First-principles data

## film of a-Hf0.7Ta0.3O1.31N0.56 on GaN
r²SCAN with hybrid band edges results
remark: a learned potential made the glass
hole barrier: -0.0220 eV

## Ru on Ga2AsSb(110)
r²SCAN with HSE06 band edges results
remark: this method failed a lab check: a barrier's change between two contacts on one III–V crystal; this method failed a lab check: a barrier's change between two nitrides or other such compounds on Si or Ge
hole barrier: 0.49 eV